Fe5B3 (I4/mcm) by DFT (r2SCAN) => elastic compliance sum S11 + S12 at 0 K 2.49 1/TPa, elastic compliance S13 at 0 K -1.05 1/TPa, elastic compliance S33 at 0 K 3.81 1/TPa